Simulation summary

Hf4Ta2TlPbB8 (space group Pmm2) | r2SCAN meta-GGA | magnetic moment 0.00 μB/formula unit
SrCaNi4 (space group F-43m) | r2SCAN meta-GGA | net magnetic moment 0.65 μB per formula unit
VCo (space group Pm-3m) | BLYP | magnetic moment per formula unit 1.94 μB
Cd3MnFe4Ga4S16 (space group P-42m) | r2SCAN meta-GGA (remark: the magnetic order is undecided) | net magnetic moment per formula unit 5.00 μB
MgCd2CuO4 (space group Cmmm) | r2SCAN meta-GGA (remark: another spin order may be lower) | magnetic moment 1.00 μB/formula unit
TlIrTeO6 (space group Imma) | r2SCAN meta-GGA | net magnetic moment 0.00 μB per formula unit
CoNi2OsRh2IrPt3 (space group P4mm) | r2SCAN meta-GGA (remark: the magnetic order is undecided) | magnetic moment per formula unit 0.00 μB
NaFe(SO4)F·2H2O (space group P21/m) | r²SCAN+U | magnetic moment 0.00 μB per formula unit
Ni4Pt5Cu (space group P4/mmm) | HSE06 hybrid DFT (remark: another spin order may be lower) | magnetic moment 6.03 μB per formula unit
Sr3Ni6Si2P4 (space group Immm) | r2SCAN meta-GGA | net magnetic moment 0.00 μB/formula unit
RhBiSb (space group P21/c) | r²SCAN+rVV10 | net moment per formula unit 0.00 μB
Fe2OCl2 (space group I4/mmm) | r²SCAN+U | net magnetic moment 0.00 μB/formula unit